DFT results

Crystal, Space group, Method, Volume of the unit cell [Å³], Number of formula units Z, Volume per atom [Å³]
YB6, Pm-3m, DFT (PBEsol), 67.70, 1, 9.672